DFT results

DFT-LDA predicts that ScVFe2C (P4/mmm) has a unit-cell volume of 55.82 Å³ and a number of atoms in the cell of 5.
r2SCAN meta-GGA gives chalcopyrite CuAlSe2 (I-42d) a unit-cell volume (Z = 4) of 345.5 Å³ and a volume per atom of 21.60 Å³.